r²SCAN predicts that Cu2AlSe3 in Cc has a magnetic moment per formula unit of 0.00 μB.
r²SCAN+rVV10 predicts that KLiTe in P4/nmm has a net moment of 0.00 μB/formula unit.
r²SCAN predicts that Mg2Rh2Al in I4/mmm has a magnetic moment of 0.00 μB per formula unit.
optB86b-vdW+SOC gives Mg2TiAu3 in P4/mmm (remark: other calculations of this phase find no net moment) a net moment per formula unit of 0.88 μB.
r²SCAN+U predicts that AlV(BO3)2 in R-3 (remark: the magnetic order is undecided) has a net magnetic moment of 2.0 μB/formula unit.
r²SCAN predicts that Co3NiCu2In2 in Fmmm (remark: another spin order may be lower) has a net magnetic moment of 4.81 μB per formula unit.
r²SCAN predicts that Cd2Ge2AsP3 in C2 has a net moment of 0.00 μB/formula unit.
r²SCAN+rVV10 gives Ta3Te5 in P21/m a net magnetic moment of 0.00 μB per formula unit.
r²SCAN predicts that huntite-type GdAB (remark: the magnetic order is undecided) has a magnetic moment per formula unit of 7.0 μB.
PW91 gives Sc2MnSiN4 in P-6m2 (remark: another spin order may be lower) a magnetic moment of 4.25 μB/formula unit.
r²SCAN+rVV10 predicts that LaOSe in P-3m1 has a net moment of 0.00 μB/formula unit.
r²SCAN+D3(BJ) gives VCu8 in I4/mmm (remark: not the ground state) a total magnetic moment of 2.79 μB per formula unit.
LDA gives CdMn3Se2Te2 in R3m (remark: not the ground state) a magnetic moment per formula unit of 14.81 μB.
r²SCAN gives Ho3Pt2 in R-3 (remark: 4f moments left out) a total magnetic moment per formula unit of 0.00 μB.
r²SCAN gives NdNi2Ge2 in I4/mmm (remark: 4f moments left out) a net moment of 0.00 μB/formula unit.
HSE06 predicts that Cu8Sn3GeS12 in P1 has a total magnetic moment of 0.00 μB per formula unit.
r²SCAN predicts that C15 TmAl2 (remark: 4f moments left out) has a total magnetic moment per formula unit of 0.00 μB.
HSE06 predicts that K3FeTe2O9 in P63/mmc has a magnetic moment per formula unit of 0.00 μB.
r²SCAN+U+rVV10 predicts that Ba8Y4CuW3O24 in I4/mmm has a magnetic moment of 0.00 μB/formula unit.
r²SCAN gives tantalum oxide tribromide (TaOBr3) in I4/mmm a net moment per formula unit of 0.00 μB.
HSEsol gives Na2ThS3 in C2/c a magnetic moment of 0.00 μB per formula unit.
r²SCAN gives Al2B in P21/c a magnetic moment of 0.00 μB/formula unit.
PBEsol+SOC predicts that BaSr2NiO4 in C2/c (remark: another spin order may be lower) has a total spin moment of 1.99 μB per formula unit.
r²SCAN gives Pb2FeB2O6 in P21/c (remark: another spin order may be lower) a net moment per formula unit of 4.00 μB.